Within r²SCAN+rVV10, C10H14N2O3 in P-1, No. 2 is found to have a m*_h (27° off [110]) of 2.5 m_0 and a m*_h (3° off [1−10]) of 7.3 m_0. Gd3InO6 in Cmc2_1, No. 36 was studied in DFT (r2SCAN), where its hole effective mass along [100] equals 1.7 m_0, its effective mass of holes in the c direction equals 3.2 m_0 and its hole effective mass along [010] equals 6.8 m_0. Within r²SCAN+rVV10, Rb2Tl2Se2S in C2/m is found to have a m* of holes at 6° from the normal to (100) of 0.31 m_0, a hole effective mass along [010] of 0.98 m_0 and an effective mass of holes at 6° to the c-axis of 4.6 m_0. Na3IO4 in Pmn21 was studied in DFT (r2SCAN), where its effective mass of holes in the c direction equals 4.1 m_0 and its hole effective mass along [010] equals 4.5 m_0. Within DFT (r2SCAN), AlMoSbO6 in P-31c, No. 163 is found to have an in-plane (ab) hole effective mass of 10 m_0 and an effective mass of holes in the c direction of 11 m_0. ZnInAlO4 in Cmcm, No. 63 was studied in DFT (r2SCAN), where its hole effective mass along [100] equals 0.86 m_0, its effective mass of holes in the c direction equals 3.6 m_0 and its hole effective mass along [010] equals 6.5 m_0. Within DFT (r2SCAN), Ac3AuO6 in P2/m is found to have an effective mass of holes at 8° to the c-axis of 1.7 m_0, a hole effective mass along [010] of 1.8 m_0 and a m* of holes at 8° from the normal to (100) of 4.8 m_0. Rb2SmHoSe4 in P2/m, No. 10 was studied in r²SCAN+rVV10, where its hole effective mass along [100] equals 0.51 m_0, its hole effective mass along [010] equals 0.51 m_0 and its m_h* (⊥ ab plane) equals 3.3 m_0.